Simulation summary

## Y₂Ti₄Al₃C₃ [C2/c]
r2SCAN meta-GGA results
energy above the convex hull: 16 meV atom⁻¹
cohesive energy of the solid: 5.81 eV per atom
total density of states (TDOS) at EF: 0.38 per eV per atom
band-structure Sommerfeld coefficient γ_band: 10.7 mJ/(mol K²)
D_calc: 4.32 g/cm3

## CuInGa [Pmmm]
r2SCAN meta-GGA results
energy above the convex hull: 64 meV atom⁻¹
cohesive energy of the solid: 3.07 eV per atom
total density of states (TDOS) at EF: 0.27 per eV per atom
band-structure Sommerfeld coefficient γ_band: 1.92 mJ/(mol K²)
D_calc: 7.67 g/cm3

## V₃CrAl [C2/m]
r2SCAN meta-GGA results
energy above the convex hull: 130 meV atom⁻¹
cohesive energy of the solid: 4.31 eV per atom
total density of states (TDOS) at EF: 1.00 per eV per atom
band-structure Sommerfeld coefficient γ_band: 11.85 mJ/(mol K²)
D_calc: 5.61 g/cm3

## Sc₂CF₂ [R3̄m]
r2SCAN+rVV10 results
isochoric molar heat capacity at 50 K: 7.0 J/(mol K)
isochoric molar heat capacity at 100 K: 36.0 J/(mol K)
isochoric molar heat capacity at 200 K: 80.5 J/(mol K)
isochoric molar heat capacity at 298 K: 100.0 J/(mol K)
isochoric molar heat capacity at 600 K: 117.5 J/(mol K)
isochoric molar heat capacity at 1000 K: 122.0 J/(mol K)

## ScMn₄Ga₈ [I4/mmm]
r2SCAN meta-GGA results
energy above the convex hull: 58 meV atom⁻¹
cohesive energy of the solid: 3.30 eV per atom
total density of states (TDOS) at EF: 0.46 per eV per atom
band-structure Sommerfeld coefficient γ_band: 14.0 mJ/(mol K²)
D_calc: 6.95 g/cm3

## Na₂AcPaSe₄ [P2/m]
r2SCAN+rVV10 results
energy above the convex hull: 55 meV atom⁻¹
cohesive energy of the solid: 4.68 eV per atom
total density of states (TDOS) at EF: 0.28 per eV per atom
band-structure Sommerfeld coefficient γ_band: 5.28 mJ/(mol K²)
D_calc: 6.08 g/cm3
SOC-corrected formation energy: -1.704 eV per atom

## Hf [R3̄m]
r2SCAN meta-GGA results
energy above the convex hull: 35 meV atom⁻¹
cohesive energy of the solid: 6.33 eV per atom
total density of states (TDOS) at EF: 0.87 per eV per atom
band-structure Sommerfeld coefficient γ_band: 2.06 mJ/(mol K²)
D_calc: 13.21 g/cm3
SOC-corrected formation energy: 0.034 eV per atom
experiment: Hf (P63/mmc): cohesive energy 6.44 eV per atom (0 K), Sommerfeld coefficient 2.15 mJ/(mol K²); Hf (α, P63/mmc): density 13.3 g/cm³

## Ru₃Ni₂Cu [C2]
PBEsol+DMFT results
Sommerfeld coefficient γ: 24.018 mJ/(mol K²)

## monazite-type CaSO₄
r2SCAN, harmonic results
ω_upper/ω_lower of the lowest phonon gap (r2SCAN, 1 if none): 1.15
E_ZPE (r2SCAN): 89.6 meV atom⁻¹
vibrational entropy S_vib at 298 K (r2SCAN): 116.4 J/(mol K)
experiment: CaSO4 (Cmcm): standard entropy 106.7 J/(mol K) (298 K, insoluble form)

## koettigite (Zn₃(AsO₄)₂·8H₂O)
r2SCAN+rVV10 results
phonon entropy at 50 K: 30 J/(mol K)
phonon entropy at 100 K: 118 J/(mol K)
phonon entropy at 200 K: 314 J/(mol K)
phonon entropy at 298 K: 488 J/(mol K)
phonon entropy at 600 K: 895 J/(mol K)
phonon entropy at 1000 K: 1258 J/(mol K)

## Nb₄CoNi [I422]
r2SCAN meta-GGA results
energy above the convex hull: 0.0 meV atom⁻¹
cohesive energy of the solid: 5.99 eV per atom
total density of states (TDOS) at EF: 0.99 per eV per atom
band-structure Sommerfeld coefficient γ_band: 13.98 mJ/(mol K²)
D_calc: 8.75 g/cm3

## Ba₂CuO₂F [R3̄m]
r2SCAN meta-GGA results
phonon entropy at 50 K: 33.0 J/(mol K)
phonon entropy at 100 K: 81.6 J/(mol K)
phonon entropy at 200 K: 154.8 J/(mol K)
phonon entropy at 298 K: 205.2 J/(mol K)
phonon entropy at 600 K: 303.0 J/(mol K)
phonon entropy at 1000 K: 378.0 J/(mol K)